We ran r2SCAN meta-GGA on Zr21S8 (I4/m) (remark: metallic, and in good metals electrons carry most of the heat) and found that its bulk over shear modulus is 2.20, its longitudinal sound speed is 5.67 km/s, its transverse sound speed is 3.01 km/s, its mean sound speed is 3.37 km/s, its Debye temperature is 370 K and its minimum lattice thermal conductivity is 0.89 W/(m K).
When Ag2In2GeS6 (Cc) is calculated with r2SCAN meta-GGA, the bulk over shear modulus is 2.13, the longitudinal sound speed is 3.63 km/s, the transverse sound speed is 1.95 km/s, the mean sound speed is 2.18 km/s, the Debye temperature is 226 K and the minimum lattice thermal conductivity is 0.51 W/(m K).
When BaRh2AsP (Cmcm) is calculated with r2SCAN meta-GGA (remark: metallic, and in good metals electrons carry most of the heat), the bulk over shear modulus is 2.04, the longitudinal sound speed is 4.45 km/s, the transverse sound speed is 2.42 km/s, the mean sound speed is 2.70 km/s, the Debye temperature is 293 K and the minimum lattice thermal conductivity is 0.69 W/(m K).
We ran r2SCAN meta-GGA on Sr2NiIr3Ge4 (P-4m2) (remark: metallic, and in good metals electrons carry most of the heat) and found that its bulk over shear modulus is 3.77, its longitudinal sound speed is 4.14 km/s, its transverse sound speed is 1.83 km/s, its mean sound speed is 2.07 km/s, its Debye temperature is 232 K and its minimum lattice thermal conductivity is 0.62 W/(m K).
We ran r2SCAN meta-GGA on In2AlCrSe6 (C2/c) and found that its bulk over shear modulus is 2.22, its longitudinal sound speed is 4.21 km/s, its transverse sound speed is 2.23 km/s, its mean sound speed is 2.50 km/s, its Debye temperature is 256 K and its minimum lattice thermal conductivity is 0.57 W/(m K).
We ran r2SCAN meta-GGA on ScTiAs (P4/nmm) (remark: metallic, and in good metals electrons carry most of the heat) and found that its bulk over shear modulus is 1.67, its longitudinal sound speed is 6.31 km/s, its transverse sound speed is 3.64 km/s, its mean sound speed is 4.04 km/s, its Debye temperature is 461 K and its minimum lattice thermal conductivity is 1.1 W/(m K).
When C14H15Cl2NS (P-1) is calculated with r²SCAN+rVV10, the bulk over shear modulus is 2.08, the longitudinal sound speed is 3.65 km/s, the transverse sound speed is 1.97 km/s, the mean sound speed is 2.20 km/s, the Debye temperature is 302 K and the minimum lattice thermal conductivity is 0.89 W/(m K).
When ErWC2 (Pnma) is calculated with r2SCAN meta-GGA (remark: metallic, and in good metals electrons carry most of the heat), the bulk over shear modulus is 1.75, the longitudinal sound speed is 5.67 km/s, the transverse sound speed is 3.23 km/s, the mean sound speed is 3.59 km/s, the Debye temperature is 458 K and the minimum lattice thermal conductivity is 1.2 W/(m K).
When CuCdAlS3 (Cm) is calculated with r2SCAN meta-GGA, the bulk over shear modulus is 2.75, the longitudinal sound speed is 5.28 km/s, the transverse sound speed is 2.61 km/s, the mean sound speed is 2.93 km/s, the Debye temperature is 319 K and the minimum lattice thermal conductivity is 0.78 W/(m K).
When Y2ScN3 (P-3m1) is calculated with r2SCAN meta-GGA, the bulk over shear modulus is 1.35, the longitudinal sound speed is 8.15 km/s, the transverse sound speed is 4.98 km/s, the mean sound speed is 5.50 km/s, the Debye temperature is 687 K and the minimum lattice thermal conductivity is 1.8 W/(m K).
When TiTe3O8 (Ia-3) is calculated with r2SCAN meta-GGA, the bulk over shear modulus is 0.84, the longitudinal sound speed is 4.25 km/s, the transverse sound speed is 2.89 km/s, the mean sound speed is 3.15 km/s, the Debye temperature is 388 K and the minimum lattice thermal conductivity is 0.96 W/(m K).
When Ba2CaRhO6 (Fm-3m) is calculated with r2SCAN meta-GGA, the bulk over shear modulus is 1.91, the longitudinal sound speed is 5.86 km/s, the transverse sound speed is 3.26 km/s, the mean sound speed is 3.63 km/s, the Debye temperature is 443 K and the minimum lattice thermal conductivity is 1.2 W/(m K).
When BaCr2AsO10 (P-1) is calculated with r2SCAN meta-GGA, the bulk over shear modulus is 1.99, the longitudinal sound speed is 3.96 km/s, the transverse sound speed is 2.17 km/s, the mean sound speed is 2.42 km/s, the Debye temperature is 293 K and the minimum lattice thermal conductivity is 0.77 W/(m K).
When La6Bi3SbSe2 (C2/m) is calculated with r²SCAN+rVV10 (remark: metallic, and in good metals electrons carry most of the heat), the bulk over shear modulus is 1.79, the longitudinal sound speed is 3.80 km/s, the transverse sound speed is 2.15 km/s, the mean sound speed is 2.39 km/s, the Debye temperature is 221 K and the minimum lattice thermal conductivity is 0.44 W/(m K).
We ran r2SCAN meta-GGA on Fe2Pd8Au (C2/m) (remark: metallic, and in good metals electrons carry most of the heat) and found that its bulk over shear modulus is 3.13, its longitudinal sound speed is 4.61 km/s, its transverse sound speed is 2.18 km/s, its mean sound speed is 2.45 km/s, its Debye temperature is 297 K and its minimum lattice thermal conductivity is 0.83 W/(m K).
When Sr2Pd4GaGe3 (P-4m2) is calculated with r2SCAN meta-GGA (remark: metallic, and in good metals electrons carry most of the heat), the bulk over shear modulus is 3.06, the longitudinal sound speed is 4.20 km/s, the transverse sound speed is 2.01 km/s, the mean sound speed is 2.26 km/s, the Debye temperature is 248 K and the minimum lattice thermal conductivity is 0.63 W/(m K).
When ScZrMnSi2 (C2/m) is calculated with r2SCAN meta-GGA (remark: metallic, and in good metals electrons carry most of the heat), the bulk over shear modulus is 1.34, the longitudinal sound speed is 6.98 km/s, the transverse sound speed is 4.27 km/s, the mean sound speed is 4.72 km/s, the Debye temperature is 548 K and the minimum lattice thermal conductivity is 1.3 W/(m K).
When BaHfGe2O7 (C2) is calculated with r2SCAN meta-GGA, the bulk over shear modulus is 2.11, the longitudinal sound speed is 5.51 km/s, the transverse sound speed is 2.97 km/s, the mean sound speed is 3.31 km/s, the Debye temperature is 406 K and the minimum lattice thermal conductivity is 1.1 W/(m K).
We ran r2SCAN meta-GGA on CdBeSe2 (I-42d) and found that its bulk over shear modulus is 2.15, its longitudinal sound speed is 4.45 km/s, its transverse sound speed is 2.39 km/s, its mean sound speed is 2.66 km/s, its Debye temperature is 282 K and its minimum lattice thermal conductivity is 0.65 W/(m K).
We ran r2SCAN meta-GGA on Ba3SrPd8 (R3m) (remark: metallic, and in good metals electrons carry most of the heat) and found that its bulk over shear modulus is 2.92, its longitudinal sound speed is 3.70 km/s, its transverse sound speed is 1.80 km/s, its mean sound speed is 2.02 km/s, its Debye temperature is 217 K and its minimum lattice thermal conductivity is 0.53 W/(m K).
We ran r2SCAN meta-GGA on Sc3Mg2Hf (P4/mmm) (remark: metallic, and in good metals electrons carry most of the heat) and found that its bulk over shear modulus is 1.64, its longitudinal sound speed is 4.96 km/s, its transverse sound speed is 2.88 km/s, its mean sound speed is 3.19 km/s, its Debye temperature is 332 K and its minimum lattice thermal conductivity is 0.73 W/(m K).
We ran r2SCAN meta-GGA on Ti3RhAl2C (Fd-3m) (remark: metallic, and in good metals electrons carry most of the heat) and found that its bulk over shear modulus is 1.60, its longitudinal sound speed is 7.79 km/s, its transverse sound speed is 4.55 km/s, its mean sound speed is 5.04 km/s, its Debye temperature is 626 K and its minimum lattice thermal conductivity is 1.6 W/(m K).
We ran r2SCAN meta-GGA on Sr3YAg4 (P4/mmm) (remark: metallic, and in good metals electrons carry most of the heat) and found that its bulk over shear modulus is 2.21, its longitudinal sound speed is 3.22 km/s, its transverse sound speed is 1.71 km/s, its mean sound speed is 1.91 km/s, its Debye temperature is 187 K and its minimum lattice thermal conductivity is 0.40 W/(m K).
When C12H10Br3N2Sb (P-1) is calculated with r²SCAN+rVV10, the bulk over shear modulus is 2.41, the longitudinal sound speed is 3.29 km/s, the transverse sound speed is 1.70 km/s, the mean sound speed is 1.91 km/s, the Debye temperature is 243 K and the minimum lattice thermal conductivity is 0.68 W/(m K).